With r2SCAN, we obtain for Lu2Hf4Ga3C3 [Cmcm] a total spin moment of 0.00 μB per formula unit.
Calculations on MgTa3C4 [R-3m] with r2SCAN yield a net moment per formula unit of 0.00 μB.
With r2SCAN+rVV10, we obtain for vanadium oxyhydroxide (VO(OH)) [R3m] a net magnetic moment per formula unit of 0.00 μB.
With r2SCAN, we obtain for CaIn5O8 [R-3m] a net moment of 0.00 μB/formula unit.